First-principles data

[MACE-MPA-0 (machine-learned potential)] PtPd2NiSi4 (Pm): cell volume (8 atoms) = 113.9 Å³, volume per atom = 14.24 Å³